DFT results

According to DFT-r2SCAN, CaNi3 (space group R-3m, no. 166) (remark: the magnetic order is undecided) has a magnetic moment per atom of 0.26 μ_B/atom.
According to DFT-r2SCAN, crystalline Ti3HfC4/a-HfO2, with 7 interfacial O atoms per nm² (remark: a learned potential made the glass) has a work function of the separated electrode of 5.335 eV.
At the DFT-r2SCAN level, Se substituting for Mg (Se_Mg) (6-fold site) in Mg2O4Si (space group Cmc21, no. 36) (1/20 substitution) shows a ΔE_sub of 8.69 eV.
According to DFT-r2SCAN, dilute O substituting for C (O_C) in B2C2La (space group P4/mbm, no. 127) has a solution enthalpy at the solid solubility limit of 3.43 eV, a change in volume on solute incorporation of 2.1 Å³ per solute atom and a binding energy E_b of the most strongly bound adjacent solute–vacancy pair of 2.93 eV.
At the DFT-r2SCAN level, Hg2P4SiSn (space group I-4, no. 82) shows an energy above the ground-state hull of 16 meV/atom, an energy of cohesion of 2.86 eV/atom, a volumetric mass density of 6.00 g cm⁻³ and a formation energy per atom including spin-orbit coupling of -0.082 eV/atom.
At the DFT-PBEsol level, GeSiSn2 (space group P3m1, no. 156) (+0.75% isotropic strain within the (11-20) plane) shows a V/N of 27.8 Å3/atom.
According to DFT-HSE06, Si substituting for Al (Si_Al) in amorphous Al42.86O42.86N14.29 (remark: this method failed its lab check in oxides; a learned potential made the glass) has a std. dev. of the +1/0 charge transition level (above VBM, over sites) of 0.35 eV, a std. dev. of the 0/-1 charge transition level (above VBM, over sites) of 0.49 eV and a std. dev. of the +1/-1 charge transition level (above VBM, over sites) of 0.32 eV.
According to Boltzmann equation in r2SCAN+rVV10, Cu2MgSiS4 (space group Pmn21) has a r2SCAN BTE coherent share of κ_lat at 300 K of 3.00 %, a ratio of κ_L in the most conductive direction to that in the least conductive at 300 K (Boltzmann transport, r²SCAN) of 1.32, a lowest principal lattice thermal conductivity at 300 K from the phonon Boltzmann equation with r2SCAN force constants of 4.22 W/(m K), a mean ratio of phonon line width to phonon frequency at 300 K (DFT-BTE, r2SCAN) of 2.50 % and an average κ_L at 300 K (BTE, r2SCAN) of 4.97 W/(m K).